First-principles data

crystal & space group & method & result \\
\hline
Ag$_{7}$Te$_{3}$Se & Cm & r2SCAN+rVV10 & cell volume per atom 24 A^3/atom \\
C$_{5}$H$_{5}$ClN$_{2}$ & P2$_{1}$/c & r2SCAN+rVV10 & formation enthalpy -0.1 eV atom⁻¹ \\